DFT results

At the r²SCAN level, Ta3N in C2/m shows an energy above competing phases of 45 meV/atom and a states at Fermi level of 0.40 per eV per atom. According to r²SCAN, MoSiO2 in P3m1 (under 2 GPa) has a theoretical band gap of 0.0 eV.